Computed values

crystal  space group  theory  remark  magnetic moment per formula unit [μB]
TlSm  No. 221  HSE06  other calculations of this phase find no net moment  5.82